Calculated properties

With r2SCAN+rVV10, we obtain for Sr2AlSbTe5 in Cmc21 a vibrational entropy (50 K) of 76.5 J/(mol K), a vibrational entropy (100 K) of 181.8 J/(mol K), a vibrational entropy (200 K) of 316.8 J/(mol K), a vibrational entropy (298 K) of 402.3 J/(mol K), a vibrational entropy (600 K) of 556.2 J/(mol K) and a vibrational entropy (1000 K) of 670.5 J/(mol K). Calculations on Ni4LiSb in C2/m with PBEsol+DMFT yield an electronic heat capacity coefficient γ of 18.714 mJ/(mol K²).